Computed values

| compound | symmetry | case | method | result |
|---|---|---|---|---|
| Hg | P6/mmm | - | AM05 | density of states within about 0.2 eV of the Fermi energy 0.181 states/eV per atom; average band velocity magnitude at E<sub>F</sub> 11.75 10⁵ m/s |
| NbGdN<sub>2</sub> | P6<sub>3</sub>/mmc | - | r²SCAN | bulk modulus K 240 GPa |
| RhAl | P3m1 | - | PBE | density of states within about 0.2 eV of the Fermi energy 0.728 states/eV per atom |
| CdHgZnTe3 | Imm2 | +3% biaxial strain in the (001) plane | GLLB-SC | harmonic mean of the directional hole effective masses 0.112 m0 |